First-principles data

Formula & Space group & System & Functional & Remark & Result \\
\hline
Na3Sm2DySe6 & C2/m, #12 & - & r²SCAN+rVV10 & 4f levels left out & E_above_hull 1 meV per atom; mass density 5.41 g/cm³ \\
Co3Ni3Pd2 & Pmmm, #47 & - & HSE06 hybrid DFT & - & computed band gap Eg 0.0 eV \\
K2AlGaSe4 & I-4, #82 & - & MS-PBEl & - & electron effective mass m* 0.36 m_0 \\
NaLi4Mg4Zn5BeAl5Te20 & P1, #1 & (010) slab & r2SCAN meta-GGA & - & E_surf 0.4 J/m² \\
InAlP2 & P-4m2, #115 & - & r2SCAN meta-GGA & - & specific heat capacity at 300 K 0.425 J/g·K \\
CaAl2O4 & P21/m, #11 & at T = 600 K & r2SCAN meta-GGA & - & κ_lat 8.1 W/m-K; kL (no isotope scattering) 8.1 W/m-K; lattice thermal conductivity of a polycrystal with 100 nm grains 6.4 W/m-K; phononic thermal diffusivity 2.2 mm²/s; heat capacity at constant volume (Cv) 3.61 MJ/(m³ K); anharmonic phonon linewidth as a percentage of phonon frequency (weighted by heat capacity) 2.5 \\
Sr2Sc2O5 & P4/mmm & - & DFT (PBEsol) & - & polycrystalline shear modulus in the Voigt-Reuss-Hill approximation 31.06 GPa; isotropic Young's modulus in the Voigt–Reuss–Hill (VRH) scheme 85.88 GPa; elastic stiffness c11 176.5 GPa; elastic stiffness c12 172.1 GPa; elastic stiffness c13 67.13 GPa \\
YTeF & P4/nmm & at 300 K & r²SCAN+rVV10 & - & frequency ω at which the normalized cumulative κL of 100 nm grains reaches 50% 76 cm^-1; frequency ω at which the normalized cumulative κL of 100 nm grains reaches 90% 157 cm^-1 \\
SrCu2Sn2 & C2/m, #12 & neutral V_{Sr}, in the strontium-rich limit & r2SCAN meta-GGA & - & unrelaxed defect formation energy 3.46 eV; variation of the total magnetic moment 0.0 μ_B \\
Li2SrGeS4 & I-42m & Eu on Sr's site & r²SCAN with HSE06 band edges & - & zero-phonon transition energy for electron capture by the q = +1 defect 2.48 eV; dFC (electron capture, initial charge state +1) 0.26 eV; photoluminescence peak energy for radiative recombination of a conduction-band electron with the defect in charge state +1 2.22 eV; FWHM at 300 K of the luminescence from electron capture by a centre of charge +1 0.27 eV \\
Ca3Cu2O4Br2 & I4/mmm, #139 & - & r²SCAN+rVV10 & - & maximum phonon frequency 663 cm^-1; ωLO,max at Γ 663 cm^-1; average phonon wavenumber 253 cm^-1; Debye temperature θD from the average phonon frequency 486 K; widest phononic band gap 0 cm^-1; E_ZPE 47.1 meV per atom \\
HfMoCo2Si4 & Pmmm, #47 & - & HSE06 hybrid DFT & - & computed band gap Eg 0.0 eV \\